First-principles data

Cs3Pd4Sn2 [Fmm2] was studied in r2SCAN+rVV10 (remark: the magnetic order is undecided), where its total spin moment equals 0.65 μB/formula unit.
Within PBEsol+SOC, VZnGa [P6$_3$/mmc, no. 194] (remark: another spin order may be lower) is found to have a total spin moment of 1.06 μB/formula unit.
Within DFT-r2SCAN, Ti$_2$Nb$_2$Ga [I4/mmm, no. 139] is found to have a total spin moment of 0.00 μB/formula unit.
Within DFT-r2SCAN, CaY3N3 [Pm-3m] is found to have a total spin moment of 0.00 μB/formula unit.